Simulation summary

r2SCAN+DMFT at 600 K with a fixed double counting, paramagnetic run on Ru4 Ta1 V3 [Im-3m], double counting: fixed, bands: r2scan, kelvin: 600 finished: paramagnetic DMFT band gap = 0.0 eV, DMFT mass renormalization = 1.40, DMFT Sommerfeld coefficient C_el/T per formula unit = 39.1 mJ/(mol K²), largest long-lived local moment along one axis in paramagnetic DMFT = 0.58 Bohr magnetons, largest instantaneous local magnetic moment along one axis from DMFT = 1.91 Bohr magnetons
r2SCAN+DMFT at 600 K with a fixed double counting, paramagnetic run on Fe3Ni2 [P4/mmm] finished: paramagnetic DMFT band gap = 0.0 eV, largest instantaneous local magnetic moment along one axis from DMFT = 2.46 Bohr magnetons, long-time μ_loc (DMFT) = 2.00 Bohr magnetons
r2SCAN+DMFT at 600 K with a fixed double counting, paramagnetic run on As1 C6 Fe4 Ge1 Ti6 [Pmm2], double counting: fixed, bands: r2scan, kelvin: 600 finished: paramagnetic DMFT band gap = 0.0 eV, largest long-lived local moment along one axis in paramagnetic DMFT = 1.06 Bohr magnetons, largest instantaneous local magnetic moment along one axis from DMFT = 2.00 Bohr magnetons
PBEsol+DMFT at 600 K with a fixed double counting, paramagnetic run on Fe7 Si1 [Pm-3], double counting: fixed, bands: pbesol, kelvin: 600 finished: paramagnetic DMFT band gap = 0.0 eV, DMFT mass renormalization = 3.69, DMFT Sommerfeld coefficient C_el/T per formula unit = 208.3 mJ/(mol K²), largest long-lived local moment along one axis in paramagnetic DMFT = 1.56 Bohr magnetons, largest instantaneous local magnetic moment along one axis from DMFT = 2.26 Bohr magnetons
PBEsol+DMFT at 600 K with U = 4.2 eV and a fixed double counting, paramagnetic run on Ag1 Cs2 Nb1 Te4 [Fddd], u: 4.2, double counting: fixed, bands: pbesol, kelvin: 600 finished: paramagnetic DMFT band gap = 1.3 eV, largest long-lived local moment along one axis in paramagnetic DMFT = 0.02 Bohr magnetons, largest instantaneous local magnetic moment along one axis from DMFT = 1.728 Bohr magnetons
r2SCAN+DMFT at 600 K with a fixed double counting, paramagnetic run on Co1 Sc5 [Cmcm], double counting: fixed, bands: r2scan, kelvin: 600 finished: paramagnetic DMFT band gap = 0.0 eV, DMFT mass renormalization = 1.04, DMFT Sommerfeld coefficient C_el/T per formula unit = 18.1 mJ/(mol K²), long-time μ_loc (DMFT) = 0.14 Bohr magnetons, instantaneous local moment from dynamical mean-field theory = 1.384 Bohr magnetons
r2SCAN+DMFT at 600 K with a fixed double counting, paramagnetic run on O4 Ru1 Tc1 [P2_1], double counting: fixed, bands: r2scan, kelvin: 600 finished: paramagnetic DMFT band gap = 0.0 eV, largest long-lived local moment along one axis in paramagnetic DMFT = 0.50 Bohr magnetons, largest instantaneous local magnetic moment along one axis from DMFT = 1.79 Bohr magnetons
r2SCAN+DMFT at 600 K with a fixed double counting, paramagnetic run on Mn2 N6 Sr5 [C2/c] finished: paramagnetic DMFT band gap = 0.0 eV, largest instantaneous local magnetic moment along one axis from DMFT = 2.44 Bohr magnetons, largest long-lived local moment along one axis in paramagnetic DMFT = 1.85 Bohr magnetons
r2SCAN+DMFT at 600 K with a fixed double counting, paramagnetic run on Co1 Fe5 Ga2 [P-4m2], double counting: fixed, bands: r2scan, kelvin: 600 finished: paramagnetic DMFT band gap = 0.0 eV, largest long-lived local moment along one axis in paramagnetic DMFT = 2.30 Bohr magnetons, largest instantaneous local magnetic moment along one axis from DMFT = 2.61 Bohr magnetons
PBEsol+DMFT at 600 K with a fixed double counting, paramagnetic run on B2 Fe2 Y1 [I4/mmm], double counting: fixed, bands: pbesol, kelvin: 600 finished: paramagnetic DMFT band gap = 0.0 eV, DMFT mass renormalization = 1.56, DMFT Sommerfeld coefficient C_el/T per formula unit = 23.3 mJ/(mol K²), largest long-lived local moment along one axis in paramagnetic DMFT = 0.44 Bohr magnetons, largest instantaneous local magnetic moment along one axis from DMFT = 1.75 Bohr magnetons
PBEsol+DMFT at 600 K with a fixed double counting, paramagnetic run on Cr6 Ge5 Si1 Ti3 Zr3 [P-62m], double counting: fixed, bands: pbesol, kelvin: 600 finished: paramagnetic DMFT band gap = 0.0 eV, DMFT mass renormalization = 2.96, DMFT Sommerfeld coefficient C_el/T per formula unit = 260.4 mJ/(mol K²), long-time μ_loc (DMFT) = 1.78 Bohr magnetons, instantaneous local moment from dynamical mean-field theory = 2.66 Bohr magnetons
PBEsol+DMFT at 600 K with U = 4 eV and a fixed double counting, paramagnetic run on Co4 Ni1 [I4/m], u: 4.0, double counting: fixed, bands: pbesol, kelvin: 600 finished: paramagnetic DMFT band gap = 0.0 eV, DMFT mass renormalization = 1.66, DMFT Sommerfeld coefficient C_el/T per formula unit = 51.4 mJ/(mol K²), largest long-lived local moment along one axis in paramagnetic DMFT = 0.63 Bohr magnetons, largest instantaneous local magnetic moment along one axis from DMFT = 1.59 Bohr magnetons
r2SCAN+DMFT at 600 K with a fixed double counting, paramagnetic run on Ca2 Pt1 Si2 [Immm], double counting: fixed, bands: r2scan, kelvin: 600 finished: paramagnetic DMFT band gap = 0.0 eV, DMFT mass renormalization = 1.01, DMFT Sommerfeld coefficient C_el/T per formula unit = 5.5 mJ/(mol K²), long-time μ_loc (DMFT) = 0.02 Bohr magnetons, instantaneous local moment from dynamical mean-field theory = 0.821 Bohr magnetons
PBEsol+DMFT at 600 K with a fixed double counting, paramagnetic run on Fe8Co2Cu [C2/m], double counting: fixed, bands: pbesol, kelvin: 600 finished: paramagnetic DMFT band gap = 0.0 eV, largest long-lived local moment along one axis in paramagnetic DMFT = 2.10 Bohr magnetons, largest instantaneous local magnetic moment along one axis from DMFT = 2.49 Bohr magnetons
PBEsol+DMFT at 300 K with a fixed double counting, paramagnetic run on B1 Fe1 Si1 [C2/m], double counting: fixed, bands: pbesol, kelvin: 300 finished: paramagnetic DMFT band gap = 0.0 eV, DMFT mass renormalization = 2.33, DMFT Sommerfeld coefficient C_el/T per formula unit = 15.6 mJ/(mol K²), largest long-lived local moment along one axis in paramagnetic DMFT = 0.40 Bohr magnetons, largest instantaneous local magnetic moment along one axis from DMFT = 1.70 Bohr magnetons
r2SCAN+DMFT at 600 K, paramagnetic run on Sr2Cu3O5 [Cmmm] finished: paramagnetic DMFT band gap = 0.0 eV
r2SCAN+DMFT at 600 K with a fixed double counting, paramagnetic run on Co3 Pt1 [Pmmn] finished: paramagnetic DMFT band gap = 0.0 eV, largest instantaneous local magnetic moment along one axis from DMFT = 1.62 Bohr magnetons, largest long-lived local moment along one axis in paramagnetic DMFT = 0.82 Bohr magnetons